Formula  Space group  System  Functional  Remark  net magnetic moment μ [Bohr magnetons per atom]
Cs4CoO4  I-42m  -  r²SCAN+U+rVV10  -  0.0
MnPd2O6  P-31m  -  B3LYP  -  0.3
Y6C2I7  C2/m  -  r²SCAN+rVV10  -  0.0
InGa2P3  Imm2  -  r²SCAN+rVV10  -  0.0
EuAuAg  C2/m  -  DFT (r2SCAN)  -  2.4
Ti3CoC  Cmcm  -  DFT (r2SCAN)  -  0.0
CuNb4Te2Se6  C2/m  -  r²SCAN+rVV10  the magnetic order is undecided  0.0
KNaPuCl6  Cm  (001) plane strained biaxially by +2%  DFT (PBEsol)  -  0.4